formula, symmetry, system, theory, remark, result
Ti3Rh2IrGa3, "P-62m, no. 189", -, r2SCAN, -, "electrons per atom (filled shells, Ga 4s) 1.1; band centre from the Fermi level (filled shells, Ga 4s) -7.51 eV; electrons per atom (filled shells, Ga 4p) 2.4; band centre from the Fermi level (filled shells, Ga 4p) -3.60 eV"
kyanite (Al2SiO5), -, Si self-interstitial, HSE06, -, transition level above valence band (+4/+2) 3.82 eV; transition level below conduction band (+4/+2) 3.90 eV; transition level above valence band (+2/0) 5.04 eV; transition level below conduction band (+2/0) 2.67 eV; transition level above valence band (0/-2) 6.19 eV; transition level below conduction band (0/-2) 1.53 eV
BaCuSb, "I4_1md, no. 109", -, r²SCAN+rVV10, -, elastic constant (C11) 92.6 GPa; elastic constant (C12) 25.8 GPa; elastic constant (C13) 28.9 GPa; elastic constant (C33) 109 GPa; elastic constant (C44) 30.0 GPa; elastic constant (C66) 29.7 GPa
YNiAl4, "Cmcm, no. 63", -, r2SCAN, -, elastic constant (C11) 192 GPa; elastic constant (C12) 44.3 GPa; elastic constant (C13) 75.3 GPa; elastic constant (C22) 198 GPa; elastic constant (C23) 57.9 GPa; elastic constant (C33) 155 GPa
Rb2MnH5, P4/mmm, -, r2SCAN, -, volume 18.3 Å³/atom
C22H36N6NiO2S4, "P-1, no. 2", -, r²SCAN+rVV10, -, energy above hull 136 meV/atom; cohesive energy 4.48 eV/atom; density 1.52 g/cm³
ZnInAsTe, "R3m, no. 160", missing Zn atom, DD-RSH-CAM, further charges may be stable, transition level above valence band (+2/-2) 0.23 eV; transition level below conduction band (+2/-2) 0.98 eV
GaTe, R3m, at 600 K, r²SCAN+rVV10, -, frequency below which heat is carried in 100 nm grains (50%) 50 cm-1; frequency below which heat is carried in 100 nm grains (90%) 80 cm-1